Formula & Space group & Theory & Result \\
\hline
La$_{3}$Ni$_{2}$Ag$_{2}$Si$_{4}$ & Immm, #71 & r2SCAN meta-GGA & n(Ag 4d) per atom summed over filled states 9.7; occupied Ag 4d band center relative to the Fermi level -5.61 eV; n(Si 3p) per atom summed over filled states 3.1; occupied Si 3p band center relative to the Fermi level -2.77 eV \\
NaLiMgO2 & P3m1 & r2SCAN meta-GGA & n(O 2p) per atom summed over filled states 5.5; DOS-weighted average of E − E$_{VBM}$ over occupied O 2p states -1.46 eV \\
VNi$_{4}$Zn$_{3}$ & P4/mmm, #123 & r2SCAN meta-GGA & n(V 3d) per atom summed over filled states 4.0; occupied V 3d band center relative to the Fermi level -2.00 eV; n(Ni 3d) per atom summed over filled states 9.0; occupied Ni 3d band center relative to the Fermi level -1.97 eV; n(Zn 3d) per atom summed over filled states 10; occupied Zn 3d band center relative to the Fermi level -7.50 eV \\
NaEuCoH$_{6}$ & F$\bar{4}$3m, #216 & r2SCAN meta-GGA & n(Eu 5d) per atom summed over filled states 1.5; occupied Eu 5d band center relative to the Fermi level -4.71 eV; n(Eu 4f) per atom summed over filled states 6.8; occupied Eu 4f band center relative to the Fermi level -0.12 eV; n(Co 3d) per atom summed over filled states 7.9; occupied Co 3d band center relative to the Fermi level -2.96 eV \\
Ag$_{3}$AsO$_{4}$ (silver orthoarsenate) & C2/c, #15 & r2SCAN meta-GGA & n(O 2p) per atom summed over filled states 5.0; DOS-weighted average of E − E$_{VBM}$ over occupied O 2p states -4.14 eV \\
Y4GaGeN & Cmcm & r2SCAN meta-GGA & n(Ge 4s) per atom summed over filled states 1.4; occupied Ge 4s band center relative to the Fermi level -8.45 eV; n(Ge 4p) per atom summed over filled states 3.3; occupied Ge 4p band center relative to the Fermi level -2.16 eV; n(N 2p) per atom summed over filled states 4.1; occupied N 2p band center relative to the Fermi level -3.97 eV \\
Cs$_{3}$Ce$_{2}$PaSe$_{6}$ & C2/m, #12 & r2SCAN+rVV10 & n(Pa 5f) per atom summed over filled states 1.9; occupied Pa 5f band center relative to the Fermi level -1.18 eV; n(Se 4p) per atom summed over filled states 4.8; occupied Se 4p band center relative to the Fermi level -3.66 eV \\
Ac$_{3}$WO$_{6}$Cl$_{3}$ & P6$_{3}$/m, #176 & r2SCAN meta-GGA & n(O 2p) per atom summed over filled states 4.7; DOS-weighted average of E − E$_{VBM}$ over occupied O 2p states -1.93 eV; n(Cl 3p) per atom summed over filled states 5.3; DOS-weighted average of E − E$_{VBM}$ over occupied Cl 3p states -1.66 eV \\
Gd2GaSbO7 & Imma & r2SCAN meta-GGA & n(Ga 4p) per atom summed over filled states 0.7; DOS-weighted average of E − E$_{VBM}$ over occupied Ga 4p states -3.44 eV; n(Sb 5s) per atom summed over filled states 0.7; DOS-weighted average of E − E$_{VBM}$ over occupied Sb 5s states -8.26 eV; n(Sb 5p) per atom summed over filled states 1.1; DOS-weighted average of E − E$_{VBM}$ over occupied Sb 5p states -5.04 eV \\
NaPbI$_{3}$ & R3c, #161 & r2SCAN+rVV10 & n(Pb 6s) per atom summed over filled states 2.0; DOS-weighted average of E − E$_{VBM}$ over occupied Pb 6s states -7.10 eV; n(Pb 6p) per atom summed over filled states 1.6; n(I 5p) per atom summed over filled states 5.4; DOS-weighted average of E − E$_{VBM}$ over occupied I 5p states -1.57 eV \\
Cs2LiIrBr6 & P-3m1 & r2SCAN+rVV10 & n(Cs 5p) per atom summed over filled states 6.0; DOS-weighted average of E − E$_{VBM}$ over occupied Cs 5p states -7.53 eV; n(Ir 5d) per atom summed over filled states 7.6; DOS-weighted average of E − E$_{VBM}$ over occupied Ir 5d states -2.09 eV; n(Br 4p) per atom summed over filled states 5.5; DOS-weighted average of E − E$_{VBM}$ over occupied Br 4p states -2.49 eV \\
ScFePd6 & Fm-3m & r2SCAN meta-GGA & n(Sc 3d) per atom summed over filled states 1.7; occupied Sc 3d band center relative to the Fermi level -2.97 eV; n(Fe 3d) per atom summed over filled states 6.3; occupied Fe 3d band center relative to the Fermi level -4.15 eV; n(Pd 4d) per atom summed over filled states 9.3; occupied Pd 4d band center relative to the Fermi level -2.86 eV \\
Fr$_{3}$PtH$_{5}$ & P4/mbm, #127 & r2SCAN+rVV10 & n(Pt 5d) per atom summed over filled states 9.1; DOS-weighted average of E − E$_{VBM}$ over occupied Pt 5d states -2.07 eV; n(H 1s) per atom summed over filled states 1.4; DOS-weighted average of E − E$_{VBM}$ over occupied H 1s states -2.74 eV \\
Au$_{2}$AlSn & R$\bar{3}$m, #166 & r2SCAN meta-GGA & n(Au 5d) per atom summed over filled states 9.6; occupied Au 5d band center relative to the Fermi level -5.00 eV; n(Al 3p) per atom summed over filled states 2.2; occupied Al 3p band center relative to the Fermi level -4.28 eV; n(Sn 5s) per atom summed over filled states 1.7; occupied Sn 5s band center relative to the Fermi level -6.91 eV \\
Er$_{2}$CoGa$_{8}$ & P4/mmm, #123 & r2SCAN meta-GGA & n(Ga 4p) per atom summed over filled states 2.0; occupied Ga 4p band center relative to the Fermi level -3.68 eV \\
Tl2Mg(SeO3)2 & R-3m & r2SCAN meta-GGA & n(O 2p) per atom summed over filled states 4.9; DOS-weighted average of E − E$_{VBM}$ over occupied O 2p states -3.01 eV \\
BiTiSbO$_{6}$ & P312, #149 & r2SCAN meta-GGA & n(Sb 5s) per atom summed over filled states 0.7; DOS-weighted average of E − E$_{VBM}$ over occupied Sb 5s states -8.29 eV; n(Sb 5p) per atom summed over filled states 1.0; DOS-weighted average of E − E$_{VBM}$ over occupied Sb 5p states -5.25 eV; n(O 2p) per atom summed over filled states 5.0; DOS-weighted average of E − E$_{VBM}$ over occupied O 2p states -3.11 eV \\
Y$_{2}$Ir$_{4}$GaGe$_{3}$ & P$\bar{4}$m2, #115 & r2SCAN meta-GGA & n(Y 4d) per atom summed over filled states 1.9; occupied Y 4d band center relative to the Fermi level -2.87 eV; n(Ir 5d) per atom summed over filled states 8.1; occupied Ir 5d band center relative to the Fermi level -3.08 eV; n(Ga 4s) per atom summed over filled states 1.1; occupied Ga 4s band center relative to the Fermi level -7.24 eV \\
Sr$_{2}$FeCrAsO$_{3}$ & P4/nmm, #129 & r2SCAN meta-GGA & n(As 4p) per atom summed over filled states 4.3; DOS-weighted average of E − E$_{VBM}$ over occupied As 4p states -3.37 eV; n(O 2p) per atom summed over filled states 5.2; DOS-weighted average of E − E$_{VBM}$ over occupied O 2p states -4.02 eV \\
CuFeSe$_{4}$ & P2$_{1}$/c, #14 & r2SCAN meta-GGA & n(Cu 3d) per atom summed over filled states 9.7; occupied Cu 3d band center relative to the Fermi level -2.42 eV; n(Fe 3d) per atom summed over filled states 6.4; occupied Fe 3d band center relative to the Fermi level -3.22 eV; n(Se 4p) per atom summed over filled states 4.4; occupied Se 4p band center relative to the Fermi level -3.87 eV \\
Sc$_{8}$Cu$_{2}$Al & C2/m, #12 & r2SCAN meta-GGA & n(Sc 3d) per atom summed over filled states 1.9; occupied Sc 3d band center relative to the Fermi level -1.13 eV; n(Cu 3d) per atom summed over filled states 9.7; occupied Cu 3d band center relative to the Fermi level -3.33 eV; n(Al 3p) per atom summed over filled states 2.7; occupied Al 3p band center relative to the Fermi level -2.17 eV \\
Ca$_{2}$Mg$_{6}$Zn$_{3}$ & P$\bar{6}$2m, #189 & r2SCAN meta-GGA & n(Zn 3d) per atom summed over filled states 10; occupied Zn 3d band center relative to the Fermi level -7.35 eV \\
La$_{2}$Rh$_{2}$Al & Immm, #71 & r2SCAN meta-GGA & n(La 5d) per atom summed over filled states 2.1; occupied La 5d band center relative to the Fermi level -2.27 eV; n(La 4f) per atom summed over filled states 0.2; occupied La 4f band center relative to the Fermi level -1.83 eV; n(Rh 4d) per atom summed over filled states 8.4; occupied Rh 4d band center relative to the Fermi level -2.44 eV \\
Sc$_{6}$PSe$_{2}$S$_{3}$ & C2/m, #12 & r2SCAN meta-GGA & n(S 3p) per atom summed over filled states 4.8; occupied S 3p band center relative to the Fermi level -5.60 eV \\